Crystal & Symmetry & Method & Result \\
\hline
Rb$_5$RhSeO$_2$ & P4/mmm & SevenNet-l3i5+D3(BJ) (machine-learned potential) & conventional cell volume (Z = 1) 287.1 Å³ \\
LaZrAu$_2$Ge$_2$ & P$\bar{3}$m1 & optPBE-vdW & unit cell volume (6 atoms) 130.3 Å³ \\
YSc3Ag4 & P4/mmm & SevenNet-0 (machine-learned potential) & volume of the conventional unit cell (8 atoms) 171.2 Å³; volume per atom 21.40 Å³ \\
TlPbGaH6 & P3m1 & PBEsol & unit-cell volume 117.9 Å³; number of atoms in the cell 9 \\
BeNaPO4 & P2_1/c, #14 & r2SCAN+rVV10 & unit cell volume 311.4 Å³; number of atoms in the cell 28; volume per atom 11.12 Å³ \\
RuB & P-6m2 & HISS & cell volume (Z = 1) 19.49 Å³; volume per atom 9.744 Å³ \\
Cu$_3$InO$_6$ & Cmmm & r2SCAN & unit cell volume (Z = 2) 207.4 Å³; volume per atom 10.37 Å³ \\
rutile GeO$_2$ & P4$_2$/mnm & PBE+D3(BJ) & unit cell volume (Z = 2) 57.51 Å³; volume per atom 9.585 Å³ \\
NiSi2 & Fm-3m & optB88-vdW & unit cell volume (Z = 4) 163.2 Å³ \\
CaNi$_2$O$_3$(O$_2$) & Pmmn & r2SCAN+U & unit cell volume (16 atoms) 205.6 Å³; volume per atom 12.85 Å³ \\
NaAgF$_2$ & R$\bar{3}$m & r2SCAN & volume of the unit cell (hexagonal axes, Z = 3) 179.5 Å³ \\
MgNiSi & P4/nmm & PET-OMat-S (machine-learned potential) & cell volume V 91.36 Å³; number of atoms in the cell 6 \\